First-principles data

Crystal, Functional, Remark, Result
TiSi2/BAs(110) interface, r²SCAN with HSE06 band edges, this method failed a lab check: a barrier's change between two contacts on one III–V crystal; this method failed a lab check: a barrier's change between two nitrides or other such compounds on Si or Ge, electron barrier 1.33 eV; hole barrier 0.43 eV
Sc/BP(001) interface, r²SCAN with HSE06 band edges, this method failed a lab check: a barrier's change between two contacts on one III–V crystal; this method failed a lab check: a barrier's change between two nitrides or other such compounds on Si or Ge, electron barrier 1.00 eV; hole barrier 0.95 eV
tetragonal Ni3P(110)/rhombohedral GeTe(11-20) Schottky contact, r²SCAN+rVV10 with HSE06 band edges, this method failed a lab check: a barrier's change between two metals on one substrate, electron barrier 0.80 eV
fcc Pd(110)/rhombohedral NaInSe2(10-14) Schottky contact, r²SCAN+rVV10 with HSE06 band edges, this method failed a lab check: a barrier's change between two metals on one substrate, electron barrier 0.224 eV; hole barrier 1.56 eV
Hf/N-terminated diamond(001) interface, r²SCAN with HSE06 band edges, this method failed its lab check, electron barrier 4.12 eV; hole barrier 1.18 eV
TiN(001) in contact with ZrSiO4(100) (zircon structure), r²SCAN+rVV10 with HSE06 band edges, -, electron barrier 1.18 eV
PdH/Ge(001) interface, r²SCAN with HSE06 band edges, this method failed its lab check, electron barrier 0.60 eV; hole barrier 0.05 eV
Hf2Ga3/InGaP2(001) interface, r²SCAN with HSE06 band edges, this method failed its lab check, electron barrier 0.76 eV; hole barrier 0.97 eV
Nb/BeTe(110) interface, r²SCAN with HSE06 band edges, this method failed a lab check: a barrier's change between two contacts on one III–V crystal; this method failed a lab check: a barrier's change between two nitrides or other such compounds on Si or Ge, electron barrier 1.27 eV; hole barrier 1.14 eV
monolayer Sb2Te3 on Pb(111), r²SCAN+rVV10 with HSE06 band edges, "this method failed a lab check: a barrier's change between two contacts, against spectra", electron barrier -0.241 eV; hole barrier 0.975 eV
"Hf5Si3/Si(110) interface, with Bi segregated at the interface", r²SCAN with HSE06 band edges, this method failed its lab check, electron barrier 0.60 eV; hole barrier 0.52 eV
single-layer MoS2 supported on TiS2, r²SCAN+rVV10 with HSE06 band edges, "this method failed a lab check: a barrier's change between two contacts, against spectra", electron barrier 1.59 eV; hole barrier 0.487 eV
cubic ZrRu(100)/tetragonal HfO2(001) Schottky contact, r²SCAN+rVV10 with HSE06 band edges, this method failed a lab check: a barrier's change between two metals on one substrate, electron barrier 1.05 eV; hole barrier 5.26 eV
cubic Laves phase YPt2(100)/tetragonal AgAuF4(100) Schottky contact, r²SCAN+rVV10 with HSE06 band edges, this method failed a lab check: a barrier's change between two metals on one substrate, electron barrier 1.44 eV; hole barrier 0.86 eV
CuAu(101) on BAs(110) (zinc blende structure), r²SCAN+rVV10 with HSE06 band edges, -, electron barrier 1.54 eV
Pmmn Cu3Al(001) on Pnma SrCaSn(001), r²SCAN+rVV10 with HSE06 band edges, this method failed a lab check: a barrier's change between two metals on one substrate, electron barrier 0.63 eV; hole barrier -0.01 eV